Computed values

| Crystal | Space group | Theory | Remark | Result |
|---|---|---|---|---|
| KAgO₂ | Cmcm, no. 63 | DFT-r2SCAN | the crystal is unstable | energy to give off O2 0.81 eV per molecule |
| LiSr2OsO6 | I4/m | DFT-r2SCAN | - | energy to give off O2 3.77 eV per molecule; mass that the first step gives off as O2 2.6 % |
| Ra2PbO4 | Pnma | DFT-r2SCAN | the crystal is unstable | energy to give off O2 2.29 eV per molecule |
| LiLa₂BiO₆ | P2₁/c, no. 14 | DFT-r2SCAN | the crystal is unstable | energy to give off O2 0.90 eV per molecule |